Computed values

According to DFT (PBEsol), LaBiSc2O6 in I-42m has a conventional cell volume (20 atoms) of 258.3 Å³.

At the Tersoff (force field) level, 4H-germanium in P6_3/mmc shows a conventional cell volume of 181.0 Å³ and a number of atoms in the cell of 8.

According to DFT (r2SCAN), Sr6Ca5 in Immm has a conventional cell volume of 1128 Å³ and a number of formula units Z of 2.

At the PET-OMAD-S (machine-learned potential) level, Cd2Sn2S3Se in R-3m shows a conventional cell volume (hexagonal axes) of 532.7 Å³ and a number of formula units Z of 3.

At the MACE-MPA-0 (machine-learned potential) level, MoTlO4 in Cmmm shows a conventional cell volume of 161.7 Å³, a number of formula units Z of 2 and a volume per atom of 13.47 Å³.

At the DFT (PBE) level, CaZn2As2 in P-3m1 shows a conventional cell volume (5 atoms) of 107.0 Å³.

According to EAM (force field), ZrAu2Al in Fm-3m has a conventional cell volume of 310.6 Å³ and a number of atoms in the cell of 16.

At the r2SCAN-L level, BaSr in P-3m1 shows a conventional cell volume (4 atoms) of 239.4 Å³ and a volume per atom of 59.84 Å³.